DFT results

formula & symmetry & functional & reflectivity (450 nm) [%] & reflectivity (550 nm) [%] & reflectivity (633 nm) [%] & reflectivity (650 nm) [%] \\
\hline
La$_2$IrZnC & P4/mmm, No. 123 & DFT (r2SCAN) & 46 & 55 & 59 & 60 \\
Tb$_2$Au$_2$Sn & P4/mbm, No. 127 & DFT (r2SCAN) & 54 & 61 & 60 & 60 \\
Y$_5$ScIr$_6$ & Cmmm, No. 65 & DFT (r2SCAN) & 31 & 53 & 67 & 67 \\
Pd$_6$BP & R$\bar{3}$, No. 148 & DFT (r2SCAN) & 46 & 48 & 53 & 54 \\
NaTl-type LiCd & Fd-3m & DFT (r2SCAN) & 7 & 86 & 90 & 91 \\
MgPd$_2$Zn$_2$Ga$_2$ & R$\bar{3}$m, No. 166 & DFT (r2SCAN) & 59 & 64 & 64 & 65 \\
Y$_4$PtS$_3$ & Cmmm, No. 65 & DFT (r2SCAN) & 27 & 32 & 32 & 33 \\
ScCu$_3$Ga$_2$ & P6$_3$/mmc, No. 194 & DFT (r2SCAN) & 57 & 59 & 60 & 61 \\
BaNi$_4$As$_2$ & R$\bar{3}$m, No. 166 & DFT (r2SCAN) & 42 & 45 & 55 & 56 \\
HfNb4Ir5 & P4/mmm & DFT (r2SCAN) & 59 & 56 & 50 & 49 \\
CaYPd2Al4 & Amm2 & DFT (r2SCAN) & 54 & 52 & 55 & 54 \\
Y$_8$C$_3$O$_2$ & C2/m, No. 12 & DFT (r2SCAN) & 32 & 35 & 37 & 36 \\
La$_5$In$_4$Ge & P4/mmm, No. 123 & DFT (r2SCAN) & 57 & 60 & 59 & 59 \\
ScAlB$_3$ & Cmcm, No. 63 & DFT (r2SCAN) & 40 & 40 & 44 & 44 \\
EuPb$_3$ & Pm$\bar{3}$m, No. 221 & DFT (r2SCAN) & 76 & 79 & 82 & 82 \\
BaSr$_3$Au$_3$ & Cmcm, No. 63 & DFT (r2SCAN) & 63 & 59 & 63 & 64 \\
Zr$_3$Pd$_7$Si$_4$ & C2/m, No. 12 & DFT (r2SCAN) & 50 & 54 & 52 & 52 \\
Y$_2$CuGa$_3$ & Fmmm, No. 69 & DFT (r2SCAN) & 41 & 42 & 54 & 55 \\
Rh$_5$Ge$_2$Si & Pbam, No. 55 & DFT (r2SCAN) & 52 & 57 & 58 & 58 \\
Ti$_4$N$_3$ & I4/mmm, No. 139 & DFT (r2SCAN) & 57 & 57 & 57 & 59 \\
Ni5Ga3 & Pbam & DFT (r2SCAN) & 48 & 58 & 64 & 65 \\
TiTaRhAu & P4mm, No. 99 & DFT (r2SCAN) & 53 & 54 & 51 & 52 \\
Fe15Ir & Pm-3m & DFT (r2SCAN) & 49 & 53 & 55 & 55 \\
La$_2$Rh$_2$In & Immm, No. 71 & DFT (r2SCAN) & 48 & 47 & 49 & 49 \\